Calculated properties

Crystal; Symmetry; Method; Result
SrZnMnSe₃; Cmcm; r²SCAN shifted to the HSE06 gap; "refractive index extrapolated to infinite wavelength 2.46; ε_inf 6.04; 589 nm refractive index 2.60; zero-frequency electronic birefringence Δn(0) 0.042; Δn at 589 nm 0.057; energy at which direct absorption first reaches 1 per micrometre 3.20 eV"
RbSi₃As₃; Pbam; r²SCAN+rVV10; "electron DOS mass mde 1.3 mₑ; NC (300 K) 3.7e+19 cm^-3; energy separation between the two lowest conduction bands 0.00 eV; hole effective mass 3.2 mₑ; m*_DOS,h 6.5 mₑ; valence-band effective DOS at 300 K 4.1e+20 cm^-3"